Calculated properties

When Mn4ZnC2P (space group P-6m2) is calculated with r²SCAN, the zz component of the Zn electric-field-gradient tensor in its principal axis system is -6.68 ×10²¹ V/m², the quadrupole asymmetry parameter for zinc is 0.00, the magnitude of the Zn quadrupole coupling constant is 19.7 MHz, the max. NQR freq. (Zn) is 5.91 MHz, the zz component of the C electric-field-gradient tensor in its principal axis system is 0.74 ×10²¹ V/m² and the quadrupole asymmetry parameter for carbon is 0.00. We ran r²SCAN on In$_3$SnO$_6$ (space group R-3) and found that its zz component of the In electric-field-gradient tensor in its principal axis system is -5.71 ×10²¹ V/m², its quadrupole asymmetry parameter for indium is 0.69, its magnitude of the In quadrupole coupling constant is 107 MHz and its max. NQR freq. (In) is 17.1 MHz. We ran r²SCAN on Zr$_2$CBi (space group P6$_3$/mmc) and found that its zz component of the Zr electric-field-gradient tensor in its principal axis system is 3.60 ×10²¹ V/m², its quadrupole asymmetry parameter for zirconium is 0.00, its magnitude of the Zr quadrupole coupling constant is 15.3 MHz, its max. NQR freq. (Zr) is 4.60 MHz, its zz component of the C electric-field-gradient tensor in its principal axis system is 0.13 ×10²¹ V/m² and its quadrupole asymmetry parameter for carbon is 0.00. When Cs$_4$Pa$_3$UO$_{12}$ (space group Im-3m) is calculated with r²SCAN, the zz component of the Cs electric-field-gradient tensor in its principal axis system is -1.37 ×10²¹ V/m², the quadrupole asymmetry parameter for cesium is 0.00, the magnitude of the Cs quadrupole coupling constant is 0.114 MHz, the max. NQR freq. (Cs) is 0.024 MHz and the zz component of the U electric-field-gradient tensor in its principal axis system is 0.00 ×10²¹ V/m². When L10 PdAu is calculated with r²SCAN, the zz component of the Pd electric-field-gradient tensor in its principal axis system is -2.51 ×10²¹ V/m², the quadrupole asymmetry parameter for palladium is 0.00, the magnitude of the Pd quadrupole coupling constant is 40.0 MHz and the max. NQR freq. (Pd) is 12.0 MHz. When Ti$_5$Ru$_6$As (space group Immm) is calculated with r²SCAN, the zz component of the As electric-field-gradient tensor in its principal axis system is 1.60 ×10²¹ V/m², the quadrupole asymmetry parameter for arsenic is 0.47, the magnitude of the As quadrupole coupling constant is 12.1 MHz and the max. NQR freq. (As) is 6.25 MHz. We ran r²SCAN+rVV10 on RbAg2NbSe4 (space group Ama2) and found that its zz component of the Rb electric-field-gradient tensor in its principal axis system is -2.05 ×10²¹ V/m², its quadrupole asymmetry parameter for rubidium is 0.44, its magnitude of the Rb quadrupole coupling constant is 6.62 MHz, its max. NQR freq. (Rb) is 3.42 MHz, its zz component of the Nb electric-field-gradient tensor in its principal axis system is -1.57 ×10²¹ V/m² and its quadrupole asymmetry parameter for niobium is 0.06. We ran r²SCAN on CoNb$_4$C$_2$S$_4$ (space group P2/m) and found that its zz component of the Co electric-field-gradient tensor in its principal axis system is 1.03 ×10²¹ V/m², its quadrupole asymmetry parameter for cobalt is 0.81, its magnitude of the Co quadrupole coupling constant is 10.5 MHz and its max. NQR freq. (Co) is 2.08 MHz. When Fe2Pd5Pt4 (space group P2/m) is calculated with r²SCAN, the zz component of the Fe electric-field-gradient tensor in its principal axis system is -1.89 ×10²¹ V/m². When AgPbBrCl$_2$ (space group P2$_1$/m) is calculated with r²SCAN+rVV10, the zz component of the Ag electric-field-gradient tensor in its principal axis system is -6.68 ×10²¹ V/m², the quadrupole asymmetry parameter for silver is 0.73, the zz component of the Pb electric-field-gradient tensor in its principal axis system is 5.01 ×10²¹ V/m², the quadrupole asymmetry parameter for lead is 0.90, the zz component of the Br electric-field-gradient tensor in its principal axis system is -13.1 ×10²¹ V/m² and the quadrupole asymmetry parameter for bromine is 0.34. When Ca$_2$Rh$_5$InGe$_2$ (space group P4/mbm) is calculated with r²SCAN, the zz component of the Ca electric-field-gradient tensor in its principal axis system is -1.91 ×10²¹ V/m², the quadrupole asymmetry parameter for calcium is 0.80, the magnitude of the Ca quadrupole coupling constant is 1.88 MHz, the max. NQR freq. (Ca) is 0.376 MHz, the zz component of the In electric-field-gradient tensor in its principal axis system is 4.87 ×10²¹ V/m² and the quadrupole asymmetry parameter for indium is 0.00. When VO2 (space group C2/m) is calculated with r²SCAN+U, the zz component of the V electric-field-gradient tensor in its principal axis system is 4.57 ×10²¹ V/m², the quadrupole asymmetry parameter for vanadium is 0.41, the magnitude of the V quadrupole coupling constant is 5.74 MHz and the max. NQR freq. (V) is 1.21 MHz. We ran r²SCAN+rVV10 on AgPd2Br6 (space group C2/c) and found that its zz component of the Ag electric-field-gradient tensor in its principal axis system is 6.39 ×10²¹ V/m² and its quadrupole asymmetry parameter for silver is 0.09. When AlNb$_2$Te$_4$ (space group P2$_1$/c) is calculated with r²SCAN+rVV10, the zz component of the Al electric-field-gradient tensor in its principal axis system is -3.76 ×10²¹ V/m², the quadrupole asymmetry parameter for aluminum is 0.67, the magnitude of the Al quadrupole coupling constant is 13.3 MHz and the max. NQR freq. (Al) is 3.73 MHz. When Pb$_4$TiO$_6$ (space group Cc) is calculated with r²SCAN, the zz component of the Ti electric-field-gradient tensor in its principal axis system is 3.74 ×10²¹ V/m², the quadrupole asymmetry parameter for titanium is 0.88, the magnitude of the Ti quadrupole coupling constant is 22.4 MHz and the max. NQR freq. (Ti) is 4.40 MHz. We ran r²SCAN+rVV10 on Ra2TeSe (space group R-3m) and found that its zz component of the Ra electric-field-gradient tensor in its principal axis system is 0.65 ×10²¹ V/m², its quadrupole asymmetry parameter for radium is 0.00, its zz component of the Te electric-field-gradient tensor in its principal axis system is 2.55 ×10²¹ V/m², its quadrupole asymmetry parameter for tellurium is 0.00, its zz component of the Se electric-field-gradient tensor in its principal axis system is -1.28 ×10²¹ V/m² and its quadrupole asymmetry parameter for selenium is 0.00. We ran r²SCAN+U on Ag$_3$Ni$_2$PtO$_6$ (space group C2/m) and found that its zz component of the Ni electric-field-gradient tensor in its principal axis system is 0.47 ×10²¹ V/m², its quadrupole asymmetry parameter for nickel is 0.24, its magnitude of the Ni quadrupole coupling constant is 1.82 MHz and its max. NQR freq. (Ni) is 0.920 MHz. We ran r²SCAN+rVV10 on Ba2NpS4 (space group Pbam) and found that its zz component of the Ba electric-field-gradient tensor in its principal axis system is -8.18 ×10²¹ V/m², its quadrupole asymmetry parameter for barium is 0.41, its magnitude of the Ba quadrupole coupling constant is 46.7 MHz and its max. NQR freq. (Ba) is 24.0 MHz. When Ni$_2$RuIr$_2$ (space group Immm) is calculated with r²SCAN, the zz component of the Ni electric-field-gradient tensor in its principal axis system is 2.10 ×10²¹ V/m², the quadrupole asymmetry parameter for nickel is 0.33, the magnitude of the Ni quadrupole coupling constant is 8.24 MHz, the max. NQR freq. (Ni) is 4.20 MHz and the zz component of the Ru electric-field-gradient tensor in its principal axis system is 2.49 ×10²¹ V/m². We ran r²SCAN on Y$_6$PtSe$_3$S$_2$ (space group C2/m) and found that its zz component of the S electric-field-gradient tensor in its principal axis system is -0.45 ×10²¹ V/m², its quadrupole asymmetry parameter for sulfur is 0.86, its magnitude of the S quadrupole coupling constant is 0.754 MHz and its max. NQR freq. (S) is 0.421 MHz. We ran r²SCAN on Pd$_5$SnBi (space group P4/mmm) and found that its zz component of the Sn electric-field-gradient tensor in its principal axis system is -2.76 ×10²¹ V/m², its quadrupole asymmetry parameter for tin is 0.00, its zz component of the Bi electric-field-gradient tensor in its principal axis system is -21.1 ×10²¹ V/m², its quadrupole asymmetry parameter for bismuth is 0.00, its magnitude of the Bi quadrupole coupling constant is 216 MHz and its max. NQR freq. (Bi) is 35.9 MHz. When C8H5ClO3 (space group P21/c) is calculated with r²SCAN+rVV10, the zz component of the Cl electric-field-gradient tensor in its principal axis system is 36.5 ×10²¹ V/m², the quadrupole asymmetry parameter for chlorine is 0.11, the magnitude of the Cl quadrupole coupling constant is 72.0 MHz and the max. NQR freq. (Cl) is 36.1 MHz. When Ge$_{13}$Si$_{18}$P (space group Pm) is calculated with r²SCAN, the zz component of the P electric-field-gradient tensor in its principal axis system is 1.68 ×10²¹ V/m² and the quadrupole asymmetry parameter for phosphorus is 0.82. We ran r²SCAN on CoPt$_6$Cu (space group P4/mmm) and found that its zz component of the Co electric-field-gradient tensor in its principal axis system is -0.74 ×10²¹ V/m², its quadrupole asymmetry parameter for cobalt is 0.13, its magnitude of the Co quadrupole coupling constant is 7.56 MHz and its max. NQR freq. (Co) is 1.62 MHz.